Simulation summary

rocksalt barium monoxide by r2SCAN -> unit cell volume 170.4 Å³, number of atoms in the cell 8
HfTiNbN3 (Cmmm) by PBEsol -> unit cell volume (Z = 4) 250.8 Å³
hexagonal Y3InN2 (P63/mmc) by r2SCAN -> unit cell volume (12 atoms) 227.3 Å³, volume per atom 18.95 Å³
orthorhombic Fe2AlB2 (Pbam) by r2SCAN -> unit cell volume (Z = 4) 178.0 Å³
C15 YIr2 (Fd-3m) by r2SCAN -> unit cell volume (24 atoms) 430.0 Å³
PdPt3Ge2 (Pmc21) by MACE-MPA-0 (machine-learned potential) (remark: doubtful: it relaxed to a cell whose proportions differ from the given one's by over 8%) -> unit cell volume (12 atoms) 189.4 Å³
trigonal YCuSeS (P3m1) by r2SCAN -> unit cell volume (4 atoms) 87.24 Å³
orthorhombic AgAsSe (Pnma) by r2SCAN -> unit cell volume 307.3 Å³, number of formula units Z 4, volume per atom 25.61 Å³
monoclinic W3Ge5As (C2) by LDA -> unit cell volume 269.4 Å³, number of formula units Z 2
orthorhombic Ho6HgS4 (Cmcm) by r2SCAN+rVV10 -> unit cell volume (44 atoms) 987.8 Å³
tetragonal SrPbP (P4/nmm) by HSE06 -> unit cell volume (Z = 2) 180.3 Å³
rhombohedral ordered Sn1.5Ge0.5C5 (R3m) by SCAN+rVV10 -> unit cell volume (hexagonal axes) 466.0 Å³, number of atoms in the cell 42, volume per atom 11.09 Å³